Simulation summary

We ran r²SCAN+rVV10 on the (100) surface of EuCl2 (space group Pnma) (ending in Cl over Cl, from the bulk band edges) and found that its VBM depth below vacuum is 4.61 eV.